Calculated properties

[r²SCAN] Ca7Mg (space group I4/mmm, No. 139): average Ca Bader charge = 0.33 e, average Mg Bader charge = -2.29 e
[r²SCAN+U] K2Fe(HPO4)(H2PO4)F2 (space group P21, No. 4): average K Bader charge = 0.89 e, average Fe Bader charge = 2.10 e, average H Bader charge = 0.67 e, average P Bader charge = 3.88 e, average O Bader charge = -1.51 e, average F Bader charge = -0.79 e
[r²SCAN] Ba4PdGa4 (space group P42/nmc, No. 137): average Ba Bader charge = 1.07 e, average Pd Bader charge = -1.03 e, average Ga Bader charge = -0.81 e
[r²SCAN+rVV10] C4H10INO (space group P21/c): average C Bader charge = 0.38 e, average H Bader charge = 0.14 e, average O Bader charge = -1.12 e, average N Bader charge = -1.11 e, average I Bader charge = -0.72 e
[r²SCAN] La5Pb3S (space group P63/mcm, No. 193): average La Bader charge = 1.38 e, average Pb Bader charge = -1.82 e, average S Bader charge = -1.43 e
[r²SCAN+rVV10] FrYTe2 (space group R-3m, No. 166): average Fr Bader charge = 0.76 e, average Y Bader charge = 1.89 e, average Te Bader charge = -1.32 e
[r²SCAN+rVV10] KSmSe2 (space group R-3m, No. 166): average K Bader charge = 0.80 e, average Sm Bader charge = 1.88 e, average Se Bader charge = -1.34 e
[r²SCAN+rVV10] Y4AsPTe2 (space group P2/m, No. 10): average Y Bader charge = 1.74 e, average As Bader charge = -2.00 e, average P Bader charge = -2.11 e, average Te Bader charge = -1.43 e
[r²SCAN] Sr3Au4Zn7 (space group C2/m, No. 12): average Sr Bader charge = 1.40 e, average Au Bader charge = -1.15 e, average Zn Bader charge = 0.05 e
[r²SCAN] CoNi5Pt6 (space group Immm, No. 71): average Co Bader charge = 0.65 e, average Ni Bader charge = 0.42 e, average Pt Bader charge = -0.46 e
[r²SCAN+rVV10] CrV3Se8 (space group R-3m): average Cr Bader charge = 1.17 e, average V Bader charge = 1.41 e, average Se Bader charge = -0.68 e
[r²SCAN+U] Fe3CrSb2(PO4)6 (space group R3, No. 146): average Fe Bader charge = 2.06 e, average Cr Bader charge = 2.05 e, average Sb Bader charge = 2.11 e, average P Bader charge = 3.89 e, average O Bader charge = -1.49 e
[r²SCAN+rVV10] RbLiNpTe3 (space group Cmcm): average Rb Bader charge = 0.80 e, average Li Bader charge = 0.86 e, average Np Bader charge = 1.72 e, average Te Bader charge = -1.13 e
[r²SCAN] Pd4CuZn3 (space group I4/mmm, No. 139): average Pd Bader charge = -0.42 e, average Cu Bader charge = 0.20 e, average Zn Bader charge = 0.49 e
[r²SCAN+rVV10] CuZn2SnSe4 (space group I-42m, No. 121): average Cu Bader charge = 0.42 e, average Zn Bader charge = 0.81 e, average Sn Bader charge = 1.01 e, average Se Bader charge = -0.76 e
[r²SCAN] Ca2Cu3Al5 (space group Ibam): average Ca Bader charge = 1.36 e, average Cu Bader charge = -1.91 e, average Al Bader charge = 0.60 e
[r²SCAN+rVV10] PdMo6Te6 (space group C2, No. 5): average Pd Bader charge = -0.22 e, average Mo Bader charge = 0.47 e, average Te Bader charge = -0.43 e
[r²SCAN+U] Cr3B7O13Br (space group F-43c, No. 219): average Cr Bader charge = 1.51 e, average B Bader charge = 2.43 e, average O Bader charge = -1.60 e, average Br Bader charge = -0.77 e
[r²SCAN+rVV10] C13H17NO3S3 (space group P-1): average C Bader charge = 0.04 e, average H Bader charge = 0.11 e, average O Bader charge = -1.32 e, average N Bader charge = -1.43 e, average S Bader charge = 1.01 e
[r²SCAN] Ti2Nb8Mo (space group C2/m, No. 12): average Ti Bader charge = 0.88 e, average Nb Bader charge = -0.13 e, average Mo Bader charge = -0.73 e
[r²SCAN+rVV10] BaCaMgTe3 (space group Cmcm, No. 63): average Ba Bader charge = 1.44 e, average Ca Bader charge = 1.47 e, average Mg Bader charge = 1.59 e, average Te Bader charge = -1.50 e
[r²SCAN] YIrCuSi2 (space group I-4m2, No. 119): average Y Bader charge = 1.75 e, average Ir Bader charge = -1.93 e, average Cu Bader charge = -0.14 e, average Si Bader charge = 0.16 e
[r²SCAN] ScNb2Ru5B2 (space group Cmmm, No. 65): average Sc Bader charge = 1.61 e, average Nb Bader charge = 1.30 e, average Ru Bader charge = -0.72 e, average B Bader charge = -0.30 e
[r²SCAN] YSc2AlS6 (space group R3): average Y Bader charge = 2.04 e, average Sc Bader charge = 1.89 e, average Al Bader charge = 2.36 e, average S Bader charge = -1.36 e
[r²SCAN+rVV10] C4H8N2O2 (space group Pbca, No. 61): average C Bader charge = 0.94 e, average H Bader charge = 0.18 e, average O Bader charge = -1.26 e, average N Bader charge = -1.33 e
[r²SCAN+rVV10] HgV2O2F8 (space group P-1, No. 2): average Hg Bader charge = 1.47 e, average V Bader charge = 2.43 e, average O Bader charge = -0.61 e, average F Bader charge = -0.64 e
[r²SCAN+rVV10] Rb3Ag2SnCl9 (space group P-3m1): average Rb Bader charge = 0.89 e, average Ag Bader charge = 0.66 e, average Sn Bader charge = 2.02 e, average Cl Bader charge = -0.67 e
[r²SCAN+rVV10] CeAgIBr4 (space group C2/m, No. 12): average Ag Bader charge = 0.58 e, average Ce Bader charge = 1.98 e, average I Bader charge = -0.45 e, average Br Bader charge = -0.53 e
[r²SCAN] Zn3Al (space group P4/mmm, No. 123): average Zn Bader charge = -0.15 e, average Al Bader charge = 0.44 e
[r²SCAN] MgCd2O3 (space group Cmc21, No. 36): average Mg Bader charge = 1.73 e, average Cd Bader charge = 1.20 e, average O Bader charge = -1.38 e
[r²SCAN] Sc4GaSnN2 (space group P-6m2, No. 187): average Sc Bader charge = 1.61 e, average Ga Bader charge = -1.28 e, average Sn Bader charge = -1.12 e, average N Bader charge = -2.01 e
[r²SCAN] YTiSb (space group I4/mmm): average Y Bader charge = 1.50 e, average Ti Bader charge = 0.61 e, average Sb Bader charge = -2.10 e